Calculated properties

When Zn2(BO3)(OH) (space group P21) is calculated with r2SCAN+rVV10, the unit-cell volume (Z = 2) is 179.2 Å³.
When Ca8Mg2Ni (space group C2/m) is calculated with r²SCAN, the unit cell volume is 747.3 Å³, the number of formula units Z is 2 and the volume per atom is 33.97 Å³.
We ran r²SCAN on NiPt (space group R-3m) and found that its volume of the unit cell (hexagonal axes) is 80.42 Å³ and its number of atoms in the cell is 6.
When CuZn2Al (space group Pmm2) is calculated with GGA-PBEsol, the unit cell volume (4 atoms) is 53.93 Å³.
We ran LDA on Ge3 S4 Se2 Sn3 (space group P3m1, No. 156) and found that its volume of the conventional unit cell is 261.1 Å³ and its number of atoms in the cell is 12.
We ran r²SCAN on Fe2 Na1 O3 (space group P-3m1, No. 164) and found that its cell volume is 61.80 Å³ and its number of atoms in the cell is 6.
When Br3 Cl1 Mo1 O1 (space group P1, No. 1) is calculated with rev-vdW-DF2, the unit cell volume (Z = 2) is 300.8 Å³ and the volume per atom is 25.07 Å³.
When PbTiO3 (space group Amm2) is calculated with HSE, the volume of the unit cell (Z = 2) is 125.8 Å³.
When C1 I2 Zr2 (space group R-3m, No. 166) is calculated with rev-vdW-DF2, the cell volume (hexagonal axes) is 343.2 Å³ and the number of formula units Z is 3.
We ran rVV10 on Fe2NiTe2 (space group Ibam) and found that its unit cell volume (20 atoms) is 397.3 Å³ and its volume per atom is 19.87 Å³.
We ran TPSS on Ge1 Hf1 Si1 Ti1 (space group Pm, No. 6) and found that its unit cell volume is 131.7 Å³, its number of formula units Z is 2 and its volume per atom is 16.47 Å³.
When SnV(BO3)2 (space group R-3) is calculated with r²SCAN, the conventional cell volume (hexagonal axes, 30 atoms) is 295.5 Å³ and the volume per atom is 9.850 Å³.
When B7 N4 P3 (space group Cm, No. 8) is calculated with HSE06+D3, the cell volume is 338.0 Å³ and the number of formula units Z is 2.
When C4 Nb3 Ta3 (space group P3m1, No. 156) is calculated with MACE-MPA-0 (machine-learned potential), the unit cell volume (10 atoms) is 133.0 Å³.
We ran r2SCAN+U on Cs1 O3 U1 (space group Pm-3m, No. 221) and found that its unit-cell volume is 84.60 Å³ and its number of atoms in the cell is 5.
When Cd2 S3 Zn1 (space group Pmn21, No. 31) is calculated with Stillinger-Weber (force field), the unit cell volume (Z = 2) is 276.9 Å³.
When ScRu2Si2 (space group I4/mmm) is calculated with MACE-MPA-0 (machine-learned potential), the cell volume (10 atoms) is 160.2 Å³.
When Ba2 Bi3 Pd4 Pt1 (space group P-4m2, No. 115) is calculated with r2SCAN+rVV10, the volume of the unit cell (Z = 1) is 245.5 Å³ and the volume per atom is 24.55 Å³.
When B1 Nb2 (space group Pnnm, No. 58) is calculated with r²SCAN, the unit-cell volume (6 atoms) is 89.69 Å³ and the volume per atom is 14.95 Å³.
We ran r2SCAN+D3(BJ) on B2 In1 V5 (space group Immm, No. 71) and found that its cell volume V (Z = 2) is 201.7 Å³.
When Ca1 Cu1 In2 (space group Cmcm, No. 63) is calculated with r²SCAN, the cell volume V (16 atoms) is 353.8 Å³.
We ran r²SCAN on Al4 Ga2 N5 P1 (space group C2, No. 5) and found that its volume of the unit cell (Z = 2) is 240.5 Å³.
When fluorite-type MgH2 is calculated with r2SCAN+D3(BJ), the unit cell volume (12 atoms) is 103.5 Å³.
We ran HSE on Ca1 Cu2 Se4 Si1 (space group I-42m, No. 121) and found that its volume of the conventional unit cell (16 atoms) is 376.0 Å³ and its volume per atom is 23.50 Å³.
When Al4 As1 Au3 Ba2 (space group P-4m2, No. 115) is calculated with PET-MAD-S 1.6 (machine-learned potential), the unit cell volume is 226.8 Å³ and the number of atoms in the cell is 10.
We ran GGA-PBEsol on Al2 B1 N4 Sc1 (space group P-42m, No. 111) and found that its unit-cell volume is 80.44 Å³ and its number of formula units Z is 1.
We ran optB88-vdW on B1 YbAs and found that its volume of the unit cell (Z = 4) is 193.9 Å³ and its volume per atom is 24.24 Å³.
We ran r2SCAN+rVV10 on P1 Sr2 (space group Cmce, No. 64) and found that its volume of the conventional unit cell (12 atoms) is 509.8 Å³.
We ran r²SCAN on Al1 Mn2 Si1 (space group P4/mmm, No. 123) and found that its cell volume (Z = 1) is 46.57 Å³.
When Mg5 Ni1 Y1 (space group Cmcm, No. 63) is calculated with r²SCAN, the volume of the conventional unit cell (28 atoms) is 597.0 Å³.
When Cd1 Ge1 N2 (space group I-42d, No. 122) is calculated with HSE, the cell volume V is 208.5 Å³ and the number of atoms in the cell is 16.
When La1 S2 Y1 (space group R-3m, No. 166) is calculated with GGA-PBEsol, the unit cell volume (hexagonal axes) is 267.6 Å³ and the number of formula units Z is 3.